Computed values

tetragonal Au₄Ti (I4/m); DFT (r2SCAN); total spin moment per formula unit 0.00 μB
rhombohedral Br₆LiRu (R3̄); hybrid DFT (HSE06) (remark: not the ground state); total spin moment per formula unit 3.00 μB
monoclinic Cr₂HfS₈Zr₂ (C2/m); HSE03 (remark: another spin order may be lower); total spin moment per formula unit 6.43 μB
monoclinic Bi₉Te₁₃ (Cm); r²SCAN+rVV10; total spin moment per formula unit 0.00 μB
hexagonal Cu₉Ni (P6̄m2); DFT-PBEsol; total spin moment per formula unit 0.09 μB
monoclinic CrFeO₆Y₂ (P2₁/c); DFT (r2SCAN); total spin moment per formula unit 0.00 μB
hexagonal Be₂Zr (P6/mmm); DFT (r2SCAN); total spin moment per formula unit 0.00 μB
monoclinic O₄RuSi (C2); DFT (r2SCAN) (remark: the magnetic order is undecided); total spin moment per formula unit 0.2 μB
pyrite-type Se₂Zn; DFT-PBE; total spin moment per formula unit 0.00 μB
monoclinic Br₆MnRa₂ (P2₁/c); r²SCAN+U+rVV10; total spin moment per formula unit 0.00 μB
Ag16Hg8Ge7RuS32 (P1); DFT (r2SCAN); total spin moment per formula unit 0.00 μB
cubic O₆Sc₃V (Ia3̄); r²SCAN+rVV10 (remark: the magnetic order is undecided); total spin moment per formula unit 0.00 μB
hexagonal Pa₃PdSn₃Tc₂ (P6̄2m); DFT (r2SCAN); total spin moment per formula unit 0.00 μB
orthorhombic Mn₂Ni₅Sb₅Ti₃ (Imm2); DFT (r2SCAN); total spin moment per formula unit 9.82 μB
monoclinic C₅Sc₅U (C2/m); DFT (r2SCAN) (remark: the magnetic order is undecided); total spin moment per formula unit 1.02 μB
TaMo2O6 (P42/mnm); hybrid DFT (HSE06); total spin moment per formula unit 0.00 μB
orthorhombic AlCuRu (Imma); DFT-PBEsol; total spin moment per formula unit 0.46 μB
monoclinic Cl₂O₂W (Cc); HSE06+D3; total spin moment per formula unit 0.00 μB
GeTe3 (R-3m); vdW-DF3-opt2; total spin moment per formula unit 0.00 μB
tetragonal BInO₈P₂ (I4̄); DFT (r2SCAN); total spin moment per formula unit 0.00 μB
rhombohedral IMg₂P₃ (R3̄m); DFT (r2SCAN); total spin moment per formula unit 0.00 μB
trigonal Co₃MnSc₂ (P3̄m1); mBEEF (remark: another spin order may be lower); total spin moment per formula unit 5.11 μB
SrCaVO4 (I4mm); DFT-PBE (remark: other calculations of this phase find no net moment); total spin moment per formula unit 0.84 μB
monoclinic K₂O₇Si₂V (C2/c); DFT (r2SCAN) (remark: another spin order may be lower); total spin moment per formula unit 1.00 μB